Simulation summary

According to r2SCAN meta-GGA, the (010) surface of La2TiVN5 (Cmc21) (ending in half a plane of N over N) has a surface energy of 1.18 J/m².